Calculations on C24H36F3NO2 [P1] with r²SCAN+rVV10 yield an electron effective mass at 9° from the b axis of 4.8 m0, an effective mass of electrons at an angle of 18° to the crystallographic c axis of 14 m0 and an electron mass in a direction 13° away from the perpendicular to the b–c plane of 21 m0.

Calculations on Sr2BiCoO6 [I4/m] with r²SCAN+U yield an ab-plane effective electron mass of 0.64 m0 and an electron effective mass along [001] of 0.39 m0.

Calculations on calcium osmium nitride (Ca2OsN4) [P21] with r2SCAN yield an effective electron mass in the b direction of 0.68 m0, an effective mass of electrons at an angle of 13° to the crystallographic c axis of 0.85 m0 and an electron mass in a direction 13° away from the perpendicular to the b–c plane of 1.9 m0.

With r²SCAN+U, we obtain for MgMn2O4 [Cm] an effective electron mass in the b direction of 1.1 m0, an effective mass of electrons at an angle of 24° to the normal of the ab plane of 1.9 m0 and an electron effective mass along an axis tilted 4 degrees from [10−1] of 4.9 m0.

With r²SCAN+rVV10, we obtain for copper indium chloride (CuInCl4) [I-4] an ab-plane effective electron mass of 0.48 m0 and an electron effective mass along [001] of 0.52 m0.

Calculations on titanium ruthenium chloride (TiRuCl6) [P31m] with r²SCAN+U+rVV10 yield an ab-plane effective electron mass of 13 m0 and an electron effective mass along [001] of 1.4 m0.

With r²SCAN+rVV10, we obtain for Sc2CBr2 [R-3m] an ab-plane effective electron mass of 0.45 m0 and an electron effective mass along [001] of 8.7 m0.

With r²SCAN+rVV10, we obtain for strontium lanthanum selenide (SrLa2Se4) [I-42d] an ab-plane effective electron mass of 0.92 m0 and an electron effective mass along [001] of 0.58 m0.

Calculations on C24H16Br4Cu2FeN8 [P-1] with r²SCAN+rVV10 yield an effective mass of electrons at an angle of 12° to the normal of the ab plane of 3.2 m0, a me* at 16° from a of 12 m0 and an electron effective mass at 12° from the normal to the ac plane of 15 m0.

Calculations on BaTh2NpN5 [Immm] with r2SCAN yield an electron effective mass along [001] of 0.27 m0, an effective electron mass in the b direction of 1.1 m0 and an effective electron mass in the a direction of 1.2 m0.

Calculations on manganese chromium tin oxide (MnCr2SnO6) [R3] with r²SCAN+U yield an ab-plane effective electron mass of 1.6 m0 and an electron effective mass along [001] of 2.1 m0.

With r²SCAN+rVV10, we obtain for BSeF [R3m] an ab-plane effective electron mass of 0.26 m0 and an electron effective mass along [001] of 8.9 m0.

With r²SCAN+rVV10, we obtain for TiRb2I2Cl4 [I4/mmm] an ab-plane effective electron mass of 4.4 m0 and an electron effective mass along [001] of 1.8 m0.

Calculations on Mg2Co3O8 [P-1] with r²SCAN+U yield a me* at 5° from a of 4.0 m0, an electron effective mass along an axis tilted 14 degrees from [1−1−1] of 19 m0 and an electron effective mass along an axis tilted 21 degrees from [01−1] of 40 m0.

Calculations on KSmP2S6 [P21] with r2SCAN yield an effective electron mass in the a direction of 1.5 m0, an effective electron mass in the b direction of 1.7 m0 and an effective mass of electrons along the ab-plane normal of 35 m0.

Calculations on SnGe2Se3 [P3m1] with r²SCAN+rVV10 yield an ab-plane effective electron mass of 0.27 m0 and an electron effective mass along [001] of 0.20 m0.

With r²SCAN+U+rVV10, we obtain for cadmium manganese bromide (Cd5MnBr12) [C2/m] an effective electron mass in the a direction of 0.30 m0, an effective electron mass in the b direction of 0.30 m0 and an effective mass of electrons along the ab-plane normal of 0.35 m0.

Calculations on chalcopyrite CuGaSe2 [I-42d] with r2SCAN yield an ab-plane effective electron mass of 0.094 m0 and an electron effective mass along [001] of 0.086 m0.

Calculations on SrSeO4 (strontium selenate) [P21/c] with r2SCAN yield an effective electron mass in the b direction of 0.54 m0, an electron mass in a direction 15° away from the perpendicular to the b–c plane of 0.54 m0 and an effective mass of electrons at an angle of 15° to the crystallographic c axis of 0.59 m0.

With r²SCAN+rVV10, we obtain for HgGa2Te2S2 [C2] a me* at 6° from a of 0.18 m0, an effective mass of electrons at an angle of 6° to the normal of the ab plane of 0.25 m0 and an effective electron mass in the b direction of 0.26 m0.

Calculations on calcium chromium hafnium oxide (CaCr2HfO6) [R3] with r²SCAN+U yield an ab-plane effective electron mass of 4.2 m0 and an electron effective mass along [001] of 4.1 m0.

With r²SCAN+rVV10, we obtain for C10H3Cl6NO [P21] an effective electron mass in the b direction of 4.2 m0, a me* at 2° from a of 6.8 m0 and an effective mass of electrons at an angle of 2° to the normal of the ab plane of 10 m0.

Calculations on strontium tin selenide (SrSnSe2) [Cm] with r²SCAN+rVV10 yield an effective electron mass in the b direction of 0.11 m0, an effective electron mass in the a direction of 0.21 m0 and an electron effective mass along [001] of 0.97 m0.

With r²SCAN+rVV10, we obtain for Bi3AsS3 [P21/m] an effective mass of electrons at an angle of 2° to the normal of the ab plane of 0.42 m0 and a me* perpendicular to that axis of 0.13 m0.